PBEsol predicts that BaSrGeS4 in P2_1/m, no. 11 has a unit cell volume (Z = 2) of 359.2 Å³.
BEEF-vdW predicts that Ta2NiSi2 in C2/m, no. 12 has a unit cell volume of 142.1 Å³ and a number of atoms in the cell of 10.
r2SCAN+rVV10 predicts that Zr2SSe2Te in Pm has a volume of the unit cell of 161.3 Å³ and a number of formula units Z of 1.
r2SCAN predicts that orthorhombic perovskite neodymium gallate has a conventional cell volume of 231.4 Å³ and a number of atoms in the cell of 20.
LDA gives TaNbCo3Ni in R3m, no. 160 a unit cell volume (hexagonal axes) of 215.7 Å³ and a number of formula units Z of 3.
r2SCAN predicts that Ca2MnPd3Ge4 in P-4m2, no. 115 has a unit cell volume of 188.5 Å³ and a number of formula units Z of 1.
revPBE predicts that KBO2 in R-3c has a unit cell volume (hexagonal axes, Z = 18) of 1161 Å³.
r2SCAN+rVV10 predicts that Rb3HCl2 in P-3m1, no. 164 has a cell volume V of 194.6 Å³ and a number of formula units Z of 1.
r2SCAN predicts that Ti4C5 in I4/m, no. 87 has a conventional cell volume (18 atoms) of 201.5 Å³.
r2SCAN gives YThCo10 in P6/mmm, no. 191 a unit cell volume of 167.5 Å³, a number of atoms in the cell of 12 and a volume per atom of 13.96 Å³.
SevenNet-0 (machine-learned potential) predicts that magnesium hexafluorostannate (MgSnF6) in P-31c, no. 163 has a unit cell volume of 219.9 Å³, a number of atoms in the cell of 16 and a volume per atom of 13.74 Å³.
LDA gives Mg3ZnO4 in Pmmm, no. 47 a volume of the conventional unit cell of 73.60 Å³ and a number of formula units Z of 1.
SevenNet-0 (machine-learned potential) predicts that zinc-blende GaP in F-43m has a conventional cell volume (8 atoms) of 167.1 Å³.
SCAN+rVV10 gives PdSe2Br6 in P-1, no. 2 a conventional cell volume of 272.8 Å³ and a number of formula units Z of 1.
PBEsol predicts that Heusler MgNi2In in Fm-3m has a conventional cell volume of 226.6 Å³, a number of formula units Z of 4 and a volume per atom of 14.16 Å³.
SevenNet-0 (machine-learned potential) gives Ga3Al2BN6 in Cm, no. 8 a unit-cell volume (Z = 2) of 247.0 Å³.
PET-OMAD-S (machine-learned potential) predicts that SnCu in P4/mmm, no. 123 has a volume of the unit cell of 35.79 Å³, a number of atoms in the cell of 2 and a volume per atom of 17.90 Å³.
EAM (force field) gives PtNi3 in R-3m, no. 166 a cell volume V (hexagonal axes) of 141.5 Å³, a number of formula units Z of 3 and a volume per atom of 11.79 Å³.
PBEsol predicts that HgZn4S3Se2 in Imm2, no. 44 has a unit cell volume of 432.9 Å³, a number of formula units Z of 2 and a volume per atom of 21.65 Å³.
HSE06 gives HfMoSb4 in Cm a unit cell volume (Z = 2) of 271.9 Å³ and a volume per atom of 22.66 Å³.
r2SCAN predicts that La4Pt2AuPb in Pmm2, no. 25 has a unit cell volume of 224.1 Å³, a number of atoms in the cell of 8 and a volume per atom of 28.02 Å³.
EAM (force field) predicts that L10 FeNi has a unit cell volume (Z = 1) of 22.67 Å³.
MS-B86bl gives CaMgAu2 in P4/mmm, no. 123 a volume of the unit cell (Z = 1) of 83.70 Å³.
r2SCAN predicts that rubidium hexafluorophosphate (RbPF6) in Pa-3, no. 205 has a cell volume (32 atoms) of 470.1 Å³.
PET-OMat-S (machine-learned potential) gives Ca2Cu3InSn4 in P-4m2, no. 115 a conventional cell volume (Z = 1) of 230.7 Å³ and a volume per atom of 23.07 Å³.
r2SCAN predicts that Zr5TiNi6SiAs5 in P21/m has a cell volume V of 539.3 Å³ and a number of atoms in the cell of 36.
PBE+D3(BJ) gives InGaSSe in P-6m2, no. 187 a unit cell volume of 202.1 Å³ and a number of atoms in the cell of 8.
PET-OMat-S (machine-learned potential) gives LuSc2In2N5 in Imm2 a cell volume of 250.1 Å³, a number of formula units Z of 2 and a volume per atom of 12.50 Å³.
rev-vdW-DF2 gives B3N2As in C2/m, no. 12 a unit-cell volume of 237.3 Å³ and a number of formula units Z of 4.
r2SCAN predicts that Pd2Te in Cmc2_1, no. 36 has a conventional cell volume (Z = 8) of 445.7 Å³ and a volume per atom of 18.57 Å³.
r2SCAN predicts that ZrTa2O6 in P4_2/mnm, no. 136 has a unit cell volume of 218.3 Å³ and a number of atoms in the cell of 18.
r2SCAN+D3 predicts that barium magnesium niobate (Ba3MgNb2O9) in P-3m1, no. 164 has a unit cell volume (15 atoms) of 203.7 Å³ and a volume per atom of 13.58 Å³.